First-principles data

At the r2SCAN shifted to the HSE06 gap level, rhombohedral MnBi2GeS6 (R3) shows a theoretical onset above band gap of 0.19 eV, an onset of direct absorption at 10 per μm of 1.54 eV, a direct absorption at 589 nm of 19 per μm and an efficiency of an ideal solar cell 0.5 μm thick by direct absorption of 28.1 %.